DFT results

With r²SCAN+rVV10, we obtain for the interface between Cu3Au(111) and Ca-ended CaZrO3(010) (orthorhombic perovskite type) (remark: this method failed a lab check: a work of adhesion's change between two substrates) a work of separation W_sep of 1.00 J/m2, a metal–substrate work of adhesion Wa (not exceeding 2σ_metal) of 1.00 J/m2 and a wetting angle θ of 113 °.